Crystal & Space group & Method & Result \\
\hline
barium silver thorium telluride Ba2Ag2ThTe5 & #12 & r2SCAN+rVV10 & conventional cell volume (Z = 2) 679.6 Å³; volume per atom 33.98 Å³ \\
Sr2CaIn2As4 & C2/m & r²SCAN & volume of the conventional unit cell 526.1 Å³; number of formula units Z 2 \\